Simulation summary

CdP₂ (Pna2₁), Se atom occupying a P lattice site (SeP), 4a site (0.01, 0.73, 0.15), most favorable growth conditions for the defect / r2SCAN with HSE06 band edges (remark: further charges may be stable) / charge-state +1 formation energy (E_F at the VB maximum): 0.44 eV / charge-state 0 formation energy (E_F at the VB maximum): 1.89 eV / charge-state -1 formation energy (E_F at the VB maximum): 3.33 eV
scheelite-type ScVO₄, interstitial Sc (Scᵢ), in the growth limit that most favours this defect / r2SCAN with HSE06 band edges / charge-state +3 formation energy (E_F at the VB maximum): -3.33 eV / charge-state +2 formation energy (E_F at the VB maximum): -1.33 eV / charge-state +1 formation energy (E_F at the VB maximum): 1.45 eV / charge-state 0 formation energy (E_F at the VB maximum): 4.28 eV
CuGaSeS (I2₁2₁2₁), S vacancy (VS), in the growth limit that most favours this defect / r2SCAN with HSE06 band edges / charge-state +2 formation energy (E_F at the VB maximum): 1.40 eV / charge-state 0 formation energy (E_F at the VB maximum): 1.77 eV / charge-state -2 formation energy (E_F at the VB maximum): 4.62 eV
Zn₄V₂O₉ (P2₁), N atom occupying an O lattice site (N_O), 2a site (0.01, 0.18, 0.08), most favorable growth conditions for the defect / r2SCAN with HSE06 band edges / charge-state +2 formation energy (E_F at the VB maximum): 1.38 eV / charge-state -1 formation energy (E_F at the VB maximum): 4.67 eV
CaMgSe₂ (R3̄m), antisite Ca on the Mg sublattice (CaMg), in the growth limit that most favours this defect / r2SCAN with HSE06 band edges / charge-state 0 formation energy (E_F at the VB maximum): 0.14 eV
Ga₂GeSe (I4̄2d), H at an interstitial site (Hᵢ), in the growth limit that most favours this defect / r2SCAN with HSE06 band edges / charge-state +1 formation energy (E_F at the VB maximum): 0.88 eV / charge-state -1 formation energy (E_F at the VB maximum): 2.72 eV
CuScS₂ (P3m1), vanadium atom occupying a Sc lattice site, in the growth limit that most favours this defect / r2SCAN with HSE06 band edges / charge-state +2 formation energy (E_F at the VB maximum): 0.79 eV / charge-state 0 formation energy (E_F at the VB maximum): 0.73 eV / charge-state -1 formation energy (E_F at the VB maximum): 1.60 eV
MgB₉N (R3̄m), S atom occupying a N lattice site (SN), in the growth limit that most favours this defect / r2SCAN with HSE06 band edges (remark: further charges may be stable) / charge-state +1 formation energy (E_F at the VB maximum): -0.26 eV / charge-state 0 formation energy (E_F at the VB maximum): 2.08 eV